DFT results

r2SCAN meta-GGA run on Mg2PN3 [Cmc2_1, no. 36], (0 1 0) surface finished: E_surf = 1.64 J/m²
HSE06 hybrid DFT run on ScYSe3 [R3c, no. 161] finished: computed direct band gap = 2.51 eV, bandgap calculated with spin–orbit coupling (SOC) = 2.28 eV, computed lowest direct bandgap including spin-orbit interaction = 2.39 eV
r²SCAN+rVV10 run on InGaSb2(100) [zincblende (110)] on a Ba2PbO4(001) substrate finished: interface separation energy = 0.599 J/m², shortest interfacial contact distance = 1.79 Å, interface dipole potential step ΔV = 1.95 eV
r²SCAN with spin–orbit coupling run on NaSCN·2H2O [P-1] finished: SOC-induced valence-band spin splitting = 0.00 meV, spin-splitting parameter α of the valence band = 0.00 eV Å, conduction-band spin splitting = 0.00 meV, CB spin-splitting coefficient α = 0.00 eV Å